Compound & Space group & Case & Functional & Remark & Result \\
\hline
yttrium hafnium oxide (Y₂HfO₅) & Cmcm, No. 63 & - & r²SCAN & - & incompressibility 153 GPa \\
BaRh2Ge4S6 & Pbca & O on S's site, site 8c at 0.01 0.11 0.96, in the growth that favours it most & r²SCAN with HSE06 band edges & - & formation energy with the Fermi level at midgap 0.81 eV \\
D022 Ni₃V & I4/mmm, No. 139 & - & r²SCAN & - & min. optical phonon freq. at Γ (imag. as negative) 213.9 cm^-1 \\
U₆Co intermetallic & I4/mcm, No. 140 & - & r²SCAN & - & net spin magnetic moment including spin–orbit interaction 1.61 μB per formula unit \\
TaN & P-62m & holes & HSE06 + spin-orbit coupling & - & Seebeck coefficient α for a doping density of 1e+18/cm³ at 900 K -2 μV K⁻¹; Seebeck coefficient α for a doping density of 1e+19/cm³ at 900 K -2 μV K⁻¹; Seebeck coefficient α for a doping density of 1e+20/cm³ at 900 K -2 μV K⁻¹; Seebeck coefficient α for a doping density of 1e+21/cm³ at 900 K 0 μV K⁻¹ \\
erbium copper sulfide (ErCuS₂) & Pnma, No. 62 & zirconium substituting for erbium (ZrEr) & r²SCAN with HSE06 band edges & further charges may be stable & FWHM at 300 K of the luminescence from hole capture by a centre of charge 0 0.29 eV \\
Cs2Pa3IrO12 & C2/m & - & r²SCAN & - & hole mass along the a-axis 6.0 m0; hole effective mass along the b axis 8.7 m0 \\
Co₂Cu₅Ni₅ intermetallic & C2/m, No. 12 & with the lattice vectors of Co₂Pt₅Ni₅ & r²SCAN+rVV10 & - & mean density of states in a window of roughly ±0.4 eV centred on E_F 0.943 states/eV per atom; spin polarization P close to the Fermi level -63.12 %; largest single-site spin moment (m_max) 2.136 μB \\
ordered PbCd₃S₃.₅Se₀.₅ & P3m1, No. 156 & - & GGA-PBEsol & - & hole conductivity effective mass (directional harmonic mean) 0.401 m0; median of the energy distribution of optical transitions 4.690 eV \\
La₄RuZn₂ intermetallic & C2/m, No. 12 & - & r²SCAN & - & elastic constant C46 -4.1 GPa \\
Sr₂CaCu₉ intermetallic & R-3m, No. 166 & - & r²SCAN & - & density of states at the Fermi energy 0.46 per eV per atom \\
Y6C2TeS3 & C2/m & - & r²SCAN & - & average imaginary part of the interband relative permittivity (800–2500 nm) 7.6 \\
AgIO₂Sr₂ & R-3m, No. 166 & with the lattice vectors of Sr₂AgO₂Br & r²SCAN & - & average nearest-neighbour interatomic distance 2.357 angstrom; I-site bond length averaged over the 6 nearest neighbours 3.344 angstrom \\
MgCdTe2 & Pmn21 & - & r²SCAN+rVV10 & - & hull distance 3 meV per atom; cohesive energy per atom 2.81 eV atom⁻¹; mass per unit volume 4.79 g/cc; formation energy with SOC -0.761 eV atom⁻¹ \\
SrCa3Hf4O12 & Pm & La on Sr's site, in the growth that favours it most & r²SCAN with HSE06 band edges & further charges may be stable & formation energy with the Fermi level at midgap -1.83 eV \\
CuF₂Sr₂Te₂ & P-4m2, No. 115 & T = 300 K & r²SCAN & metallic, and in good metals electrons carry most of the heat; the lattice part leaves out scattering by electrons, so may be too high & lattice thermal conductivity 2.3 W/(m·K); isotopically pure lattice thermal conductivity 2.3 W/(m·K); phonon thermal conductivity for a grain size of 100 nm 1.7 W/(m·K); lattice thermal diffusivity α_L 1.4 mm²/s; C_V per unit volume 1.69 MJ/(m³ K); heat-capacity-weighted relative anharmonic linewidth (% of phonon frequency) 2.7 \\
CaPd intermetallic & Cmcm, No. 63 & - & r²SCAN & - & energy width ΔE of the hyperbolic window 0.00 eV; average imaginary part of the interband relative permittivity (800–2500 nm) 32 \\
C₈H₁₀O₈P₂U & P2₁/c, No. 14 & - & r²SCAN+rVV10 shifted to the HSE06 gap & - & direct absorption onset at α = 1 μm⁻¹ 3.50 eV; computed absorption onset relative to the band gap 0.47 eV; direct absorption onset at α = 10 μm⁻¹ 5.02 eV; direct optical absorption coefficient α at λ = 589 nm 0.00 per μm; photovoltaic efficiency limit of a 0.5 μm film from direct optical transitions 1.3 % \\
ZrZnIn intermetallic & Cmmm, No. 65 & - & r²SCAN & - & ω_p 3.61 eV; root mean square (RMS) electron velocity on the Fermi surface 4.94 ×10⁵ m/s; resistivity–mean free path product (ρλ) 19.4 ×10⁻¹⁶ Ω m²; plasma frequency along the direction where it is lowest 2.94 eV; maximum plasma frequency 4.39 eV; resistivity × MFP along the best axis 13.5 ×10⁻¹⁶ Ω m² \\
Sr2Ga2O5 & Pbca & - & r²SCAN + spin-orbit coupling & - & SOC-induced valence-band spin splitting 0.00 meV; valence-band linear Rashba/Dresselhaus spin-splitting coefficient 0.00 eV Å; energy separation of the spin-split conduction bands 0.00 meV; spin-splitting parameter α of the conduction band 0.00 eV Å \\
aluminum vanadium oxide (AlV₂O₄) & I4₁/amd, No. 141 & - & r²SCAN+U & - & net spin moment 0.00 Bohr magnetons per atom \\
OSc₂Se₂ & C2/m, No. 12 & conduction electrons & HSE06 + spin-orbit coupling & - & largest ratio of power factor to scattering time at 300 K 5.9 ×10¹⁰ W/(m K² s); largest ratio of power factor to scattering time at 600 K 16 ×10¹⁰ W/(m K² s); largest ratio of power factor to scattering time at 900 K 27 ×10¹⁰ W/(m K² s) \\
silver magnesium gallium selenide (AgMgGaSe₃) & Cm, No. 8 & positive charge carriers (holes) & HSE06 + spin-orbit coupling & - & Seebeck coefficient α for a doping density of 1e+18/cm³ at 600 K 647 μV K⁻¹; Seebeck coefficient α for a doping density of 1e+19/cm³ at 600 K 448 μV K⁻¹; Seebeck coefficient α for a doping density of 1e+20/cm³ at 600 K 252 μV K⁻¹; Seebeck coefficient α for a doping density of 1e+21/cm³ at 600 K 74 μV K⁻¹ \\
Ba₂La₃Sn₄ intermetallic & P2₁/c, No. 14 & - & r²SCAN & - & elastic constant C11 71.4 GPa; elastic constant C12 32.2 GPa; elastic constant C13 25.2 GPa; elastic constant C22 67.6 GPa; elastic constant C23 25.5 GPa; elastic constant C33 72.6 GPa \\